{"compound": "NpPu2F8", "space_group": "C2/m", "method": "DFT-r2SCAN", "energy above hull [meV/atom]": 32, "cohesive energy [eV/atom]": 5.67, "states at Fermi level [per eV per atom]": 0.83, "unenhanced Sommerfeld coefficient [mJ/(mol K²)]": 21.6, "density [g/cm³]": 9.60, "formation energy with spin-orbit coupling [eV/atom]": -3.969}